Simulation summary

Task: estimate the r2SCAN meta-GGA result for Ti2MnCoPt2Ga2 (space group P-4m2).
Answer: intraband plasma frequency 2.76 eV, root mean square (RMS) electron velocity on the Fermi surface 2.53 ×10⁵ m/s, product of resistivity and mean free path 17.9 ×10⁻¹⁶ Ω m², lowest Drude plasma frequency 2.73 eV, maximum plasma energy ħω_p 2.78 eV and resistivity scaling figure of merit ρλ for the best axis 17.7 ×10⁻¹⁶ Ω m²

Task: estimate the r2SCAN meta-GGA result for Ti<sub>4</sub>ZnN<sub>2</sub> (space group No. 166) (remark: the magnetic order is undecided).
Answer: magnetization M 0.1 μB per atom

Task: estimate the r²SCAN+rVV10 result for LaVS<sub>4</sub> (space group No. 1) (remark: the magnetic order is undecided).
Answer: maximum magnetic moment on an individual atom 1.55 Bohr magnetons, saturation magnetization 0.02 T and magnitude of the spin polarization at the Fermi level 6 %

Q: What does GGA-PBEsol give for YMn2Ge2 (space group I4/mmm)?
A: The magnetization M is 0.8 μB per atom.

Task: estimate the r2SCAN meta-GGA result for Pb2(C2O4)Cl2 (space group C2/m).
Answer: Pb 6s PDOS per atom integrated over occupied states 1.9, band center ε_6s − E<sub>VBM</sub> of occupied Pb states -5.47 eV, Pb 6p PDOS per atom integrated over occupied states 0.9, band center ε_6p − E<sub>VBM</sub> of occupied Pb states -3.03 eV, C 2p PDOS per atom integrated over occupied states 1.8 and band center ε_2p − E<sub>VBM</sub> of occupied C states -6.56 eV

Q: What does HSE06+D3(BJ) give for W4Se3S3Te2 (space group P1)?
A: The bulk elastic modulus is 72 GPa.

Task: estimate the r²SCAN+rVV10 result for Lu(10-10)/BaAu<sub>2</sub>O<sub>4</sub>(100).
Answer: closest atomic contact across the interface 2.04 angstrom and interfacial dipole energy -1.70 eV

Task: estimate the r2SCAN meta-GGA result for Ca<sub>2</sub>Al<sub>3</sub>Si<sub>3</sub>O<sub>13</sub> (space group No. 11).
Answer: Al 3p PDOS per atom integrated over occupied states 0.7, band center ε_3p − E<sub>VBM</sub> of occupied Al states -4.17 eV, Si 3p PDOS per atom integrated over occupied states 0.9, band center ε_3p − E<sub>VBM</sub> of occupied Si states -4.49 eV, O 2p PDOS per atom integrated over occupied states 5.2 and band center ε_2p − E<sub>VBM</sub> of occupied O states -2.75 eV

Task: estimate the r2SCAN meta-GGA result for a (0001)-oriented surface of hexagonal close-packed Os (Os-terminated, with Os beneath).
Answer: perpendicular relaxation of the outermost osmium atoms away from the slab's central plane -0.07 angstrom

Task: estimate the HSE06+D3 result for ScI3 (space group R-3) (+3% biaxial strain in the (0001) plane).
Answer: calculated lowest direct band-gap energy E<sub>dir</sub> 3.466 eV, E<sub>strain</sub> 7.566 meV per atom and half-trace of the in-plane stress tensor (compression negative) 0.994 GPa

Task: estimate the r2SCAN meta-GGA result for Li2O2 (space group Immm).
Answer: O quadrupolar coupling constant C<sub>Q</sub> (absolute value) 19.1 MHz and highest O NQR frequency 5.73 MHz

Q: What does r²SCAN+rVV10 give for ZrGe<sub>2</sub>(010)/Ar(100)?
A: The closest atomic contact across the interface is 3.16 angstrom.

Q: What does r2SCAN meta-GGA give for Sr2NpN3 (space group Cmc21)?
A: The calculated E<sub>gap</sub> is 0.8 eV.

Q: What does r2SCAN meta-GGA give for CuAgCoBr<sub>4</sub> (space group No. 82) ([110] axis strained uniaxially by +1.5%) (remark: without LO-TO splitting)?
A: The top zone-centre optical mode is 234 1/cm.

Q: What does r2SCAN meta-GGA give for CaYRh<sub>2</sub> (space group No. 225)?
A: The bare intraband plasma frequency ħω_p is 5.80 eV, the energy of the lowest-lying plasmon is 10.50 eV, the Q<sub>LSP</sub> (−ε′/ε″) at 633 nm is 0.63, the solar absorptance α<sub>s</sub> (opaque) is 37 %, the luminous transmittance of a 10 nm thick film is 43 % and the absorptive part ε<sub>2</sub> of the interband dielectric function averaged from 800 to 2500 nm is 26.

Task: estimate the r²SCAN+rVV10 result for KSr2AcTe4 (space group P2/m).
Answer: valence-band separation E<sub>v1</sub> − E<sub>v2</sub> 0.00 eV